Computed values

| Formula | Space group | System | Method | Mean width of the phonons, as a share of their frequency, at 300 K by the Boltzmann equation in r2SCAN+U [%] | Share of the lattice thermal conductivity that is tunnelling between modes at 300 K by the Boltzmann equation in r2SCAN+U [%] |
|---|---|---|---|---|---|
| Ag3NiCoMnO6 | C2 | temperature: 300 | Boltzmann equation in r2SCAN+U | 0.70 | 1.37 |
| eskolaite (chromic oxide) | - | temperature: 300, grain: 20 | Boltzmann equation in r2SCAN+U | 0.45 | 0.34 |